Hg2SeTe in R3m was studied in Stillinger-Weber (force field), where its shear modulus (Hill average) equals 16.03 GPa, its Young's modulus (Hill average) equals 43.12 GPa, its elastic constant C11 equals 69.62 GPa, its elastic constant C12 equals 35.93 GPa, its elastic constant C13 equals 33.35 GPa and its elastic constant C33 equals 72.67 GPa. Within DFT (r2SCAN), Li2AgMn2SiTe6 in C2, no. 5 is found to have a density of 4.68 g/cm³, an energy above competing phases of 54 meV/atom, a cohesive energy of 3.06 eV/atom and a states at Fermi level of 0.29 per eV per atom. MgSb2S4 in Pnma, no. 62 was studied in r²SCAN+rVV10, where its volume equals 23 Å³ per atom. Within BEEF-vdW, Co3Ru2 in P4/mmm, no. 123 is found to have a magnetic moment of 0.8 μB per atom. P-4m2 InGaAs2(001) [zincblende (100)] on I-42d MgGeP2(001) was studied in r²SCAN+rVV10 with HSE06 band edges (remark: not checked against measurements), where its valence offset (film less substrate) equals 0.78 eV and its conduction offset (film less substrate) equals -0.74 eV. MgHfZr4 in P21/m, no. 11 was studied in DFT (r2SCAN), where its volume equals 23 Å³ per atom. Within HSEsol, FeSi2 in P4/mmm, no. 123 (under uniaxial strain of -1% in the [001] direction) is found to have a lowest optical phonon at the zone centre (negative if imaginary) of 237.0 cm⁻¹. Experiment gives LiGaO2 (phase not stated) a density of 4187 kg/m³, or 4.187 g/cm³ (single crystal, orthorhombic 2mm). LiGaO2 in P4/nmm, no. 129 was studied in DFT (r2SCAN), where its density equals 4.73 g/cm³ and its cohesive energy equals 4.46 eV/atom. Within PET-MAD-S 1.6 (machine-learned potential), MgHgZnSe3 in P3m1, no. 156 ((11-20) biaxial strain, ε = -2%) is found to have a lowest optical phonon at the zone centre (negative if imaginary) of 22.53 cm⁻¹. Within PBE0, Mg on Hf's site next to Mg on Hf's site in monoclinic HfO2 in P21/c (remark: the host may rearrange around Mg_Hf–Mg_Hf(0); the host may rearrange around Mg_Hf–Mg_Hf(-1)) is found to have a transition level above valence band (0/-1) of 1.57 eV. KNaNdNbO5 in P4/nmm (at 300 K) was studied in DFT (r2SCAN), where its lattice thermal conductivity equals 2.8 W/(m K), its isotopically pure lattice thermal conductivity equals 2.9 W/(m K), its lattice thermal conductivity in 100 nm grains equals 2.1 W/(m K), its lattice thermal diffusivity equals 1.3 mm²/s, its isochoric heat capacity equals 2.23 MJ/(m³ K) and its heat capacity weighted anharmonic linewidth percent of frequency equals 4.3. Within r²SCAN+rVV10, Cu2MgGeTe4 in I-42m, no. 121 is found to have a shear modulus of 21 GPa and a Young's modulus of 56 GPa. Within r²SCAN shifted to the HSE06 gap, InHfRuO6 in P42nm, no. 102 is found to have a refractive index at long wavelengths of 2.39, an electronic permittivity of 5.72, a refractive index at 589 nm of 2.60, a birefringence at long wavelengths of 0.077, a birefringence at 589 nm of 0.018 and an onset of direct absorption at 1 per μm of 2.34 eV. Within DFT (r2SCAN), Ag4Zn4Ga in I4/mmm, no. 139 is found to have a resistivity times mean free path along worst axis of 11.9 ×10⁻¹⁶ Ω m². Within DFT (r2SCAN), VRhIrZn in F-43m, no. 216 is found to have a magnetisation of 0.22 T and a spin polarisation at Fermi level of 97 %. The Te 3d core level of Bi8Te9 in R-3m (reference: NiTe2, in space group 164) was studied in DFT (r2SCAN), where its binding energy from the Fermi level equals 572.81 eV, its binding energy shift equals 0.19 eV, its initial state part of the shift equals -0.23 eV and its screening part of the shift equals 0.42 eV. PuMnBe2H8 in P-31m was studied in DFT (r2SCAN), where its sizes of spin moments (with spin-orbit coupling, Pu) equals 4.22 μB. the Fm-3m SrF2(111)/Pnma PbBi2S4(100) interface was studied in r²SCAN+rVV10 with HSE06 band edges, where its valence offset (film less substrate) equals -4.12 eV and its conduction offset (film less substrate) equals 3.67 eV. Sr2Pd4AuGa3 in P-4m2, no. 115 was studied in DFT (r2SCAN), where its states at the Fermi level equals 0.46 per eV per atom. Within DFT (r2SCAN), Zn3Ga3Al2 in P-1, no. 2 is found to have a bulk modulus of 62 GPa. Within r²SCAN+rVV10 with HSE06 band edges, F-43m InSb(100) on P4/nmm BaHI(001) is found to have a valence offset (film less substrate) of 1.97 eV and a conduction offset (film less substrate) of -1.31 eV. Within r²SCAN+rVV10, KMgRhCl6 in P312, no. 149 is found to have an energy above hull of 25 meV/atom, a cohesive energy of 3.49 eV/atom and a density of 2.71 g/cm³. The v_O defect in Sr5CaAl2O8F2 in Fmm2, no. 42 (8c site (0, 0.15, 0.48), most favorable growth conditions for this defect) was studied in r²SCAN with HSE06 band edges (remark: further charges may be stable), where its formation energy with Fermi level at valence band top (charge +2) equals -5.52 eV, its formation energy with Fermi level at valence band top (charge +1) equals -2.21 eV and its formation energy with Fermi level at valence band top (charge 0) equals 1.20 eV. Within DFT (r2SCAN), Zr2PtSi2 in C2/m, no. 12 is found to have an electrons per atom (filled shells, Zr 4d) of 3.1, a band centre from the Fermi level (filled shells, Zr 4d) of -2.39 eV, an electrons per atom (filled shells, Pt 5d) of 8.9, a band centre from the Fermi level (filled shells, Pt 5d) of -4.60 eV, an electrons per atom (filled shells, Si 3p) of 3.0 and a band centre from the Fermi level (filled shells, Si 3p) of -3.92 eV. HfAu2Zn in P4/mmm was studied in DFT (r2SCAN), where its states at the Fermi level per eV per atom of its element (Hf 5d) equals 0.91, its states at the Fermi level per eV per atom of its element (Au 5d) equals 0.098 and its states at the Fermi level per eV per atom of its element (Zn 3d) equals 0.006. Cr3RhIr2 in Imma, no. 74 was studied in DFT (r2SCAN), where its plasma frequency equals 4.56 eV, its rms Fermi velocity equals 3.09 ×10⁵ m/s, its resistivity times mean free path equals 8.26 ×10⁻¹⁶ Ω m², its lowest plasma frequency equals 4.33 eV, its highest plasma frequency equals 4.70 eV and its resistivity times mean free path along best axis equals 7.73 ×10⁻¹⁶ Ω m². Within DFT (r2SCAN), Ca3Zn3Te2O12 garnet (absolute temperature 300 K) is found to have a frequency below which heat is carried in 100 nm grains (50%) of 62 cm-1 and a frequency below which heat is carried in 100 nm grains (90%) of 144 cm-1. Mn2BrF3 in P-3m1, no. 164 was studied in r²SCAN+U+rVV10, where its electron mass within layers equals 0.44 m_e, its electron density of states mass equals 0.27 m_e, its effective density of conduction states at 300 K equals 3.6e+18 per cm³, its distance to the next conduction band of its spin equals 2.60 eV, its distance to the conduction bottom of the other spin equals 0.58 eV and its hole mass equals 3.8 m_e. the I-42d CuPN2(101)/R-3m RbTbSe2(10-14) interface was studied in r²SCAN+rVV10 with HSE06 band edges (remark: 4f levels left out), where its valence offset (film less substrate) equals -0.31 eV and its conduction offset (film less substrate) equals 0.44 eV. Within DFT (r2SCAN), a (10-17)-oriented surface of LiNO3 in R-3c, no. 167 is found to have a surface energy of 0.3 J/m². Al6AsSb5 in Pmm2, no. 25 was studied in rMS-RPBEl, where its formation energy equals -0.2 eV per atom. A (121)-oriented surface of K2SnO3 in Pnma, no. 62 was studied in DFT (r2SCAN), where its surface energy equals 0.6 J/m².